## Ag3Cd6SrZn (space group Amm2)
HSE06 results
conventional cell volume: 499.5 Å³
number of formula units Z: 2
volume per atom: 22.70 Å³

## CHfTeZr (space group P-6m2)
PBEsol results
conventional cell volume: 138.8 Å³
number of atoms in the cell: 8

## cubic MnO3Sr
SevenNet-l3i5 (machine-learned potential) results
remark: not the ground state
conventional cell volume (5 atoms): 58.27 Å³

## Al2CS (space group R3m)
PET-OMAD-S (machine-learned potential) results
conventional cell volume (hexagonal axes): 183.8 Å³
number of atoms in the cell: 12
volume per atom: 15.31 Å³

## BaGe2Te3 (space group P-3m1)
MS-B86bl results
conventional cell volume: 191.5 Å³
number of atoms in the cell: 6
volume per atom: 31.91 Å³

## CsLiZnTe2 (space group I-4m2)
WC results
conventional cell volume (10 atoms): 300.9 Å³
volume per atom: 30.09 Å³

## Sc2Co2Pd2CdIn (space group P4mm)
r2SCAN results
conventional cell volume: 130.7 Å³
number of atoms in the cell: 8

## GaGe2ScTe5 (space group P3m1)
vdW-DF-cx results
conventional cell volume (Z = 1): 252.1 Å³

## Br2Cl2Cs2I2Sn (space group Fmmm)
PET-OMat-S+D3(BJ) (machine-learned potential) results
conventional cell volume (36 atoms): 1353 Å³
volume per atom: 37.58 Å³

## CaBSi (space group P-6m2)
PBEsol results
conventional cell volume: 46.49 Å³
number of atoms in the cell: 3
volume per atom: 15.50 Å³

## CN5NbTa4W (space group Pm)
PBE results
conventional cell volume: 138.5 Å³
number of formula units Z: 1

## C4GeNbSi4 (space group Cm)
r2SCAN results
conventional cell volume (20 atoms): 252.9 Å³

## K3H3Br2ClI3 (space group P1)
PBEsol results
remark: doubtful
conventional cell volume: 441.8 Å³
number of atoms in the cell: 12
volume per atom: 36.81 Å³

## Al2As2GaP (space group P3m1)
GFN1-xTB (tight binding) results
conventional cell volume (Z = 1): 132.5 Å³

## AsCs3FeO5 (space group Ima2)
r²SCAN+U results
conventional cell volume (Z = 4): 931.2 Å³

## Al4PAsSb2 (space group P-4m2)
r2SCAN results
conventional cell volume (8 atoms): 202.8 Å³

## AgF6Na2Tl (space group R3)
PBEsol results
conventional cell volume (hexagonal axes, Z = 3): 454.3 Å³

## MoN3W2 (space group I4/mmm)
MACE-MPA-0 (machine-learned potential) results
conventional cell volume (Z = 2): 125.1 Å³
volume per atom: 10.43 Å³

## rhombohedral Se (space group R-3)
vdW-DF3-opt2 results
conventional cell volume (hexagonal axes, 18 atoms): 467.5 Å³

## MoAl (space group Fd-3m)
EAM (force field) results
conventional cell volume (Z = 8): 273.5 Å³

## B2CNi2Y (space group I4/mmm)
r²SCAN, at 300 K with vibrations results
conventional cell volume: 130.3 Å³
number of atoms in the cell: 12

## Cu2In2Pd5 (space group Cmmm)
r2SCAN results
conventional cell volume: 547.2 Å³
number of formula units Z: 4

## C10H9Cl3IO4S4 (space group P-1)
r²SCAN+rVV10 results
conventional cell volume (Z = 2): 837.6 Å³

## PdPtRu6Si4 (space group Pm)
PET-OMat-S (machine-learned potential) results
conventional cell volume: 162.4 Å³
number of formula units Z: 1

## I2Yb (space group Pnnm)
PBEsol results
conventional cell volume (Z = 2): 231.9 Å³

## AsMgS3 (space group C2/m)
r²SCAN+rVV10 results
conventional cell volume (Z = 4): 436.0 Å³

## LaSi2Zn2 (space group I4/mmm)
r2SCAN results
conventional cell volume: 186.3 Å³
number of atoms in the cell: 10

## BaNiPt (space group Imma)
MACE-MPA-0 (machine-learned potential) results
conventional cell volume: 246.9 Å³
number of atoms in the cell: 12

## AuInNi (space group Imma)
r2SCAN results
conventional cell volume (Z = 4): 220.2 Å³
volume per atom: 18.35 Å³

## BrCrS (space group Pmmn)
r2SCAN results
conventional cell volume (Z = 2): 141.2 Å³

## AlNb (space group Cmmm)
PET-OMAD-S (machine-learned potential) results
conventional cell volume (Z = 2): 65.71 Å³

## Ca2GeSnSr2 (space group Pmn2_1)
PBEsol results
conventional cell volume: 382.1 Å³
number of formula units Z: 2